First-principles data

We ran PET-MAD-S 1.6 (machine-learned potential) on monoclinic HfNb2MoC4 in C2/m, #12 and found that its V/N is 11 Å3/atom.